Calculated properties

Calculations on monoclinic SbP3Se9 [Cc] with r2SCAN+rVV10 shifted to the HSE06 gap yield a refractive index along the a axis at 589 nm of 3.29, a nb(589 nm) of 3.37 and a RI (λ = 589 nm, ⊥ ab plane) of 3.78.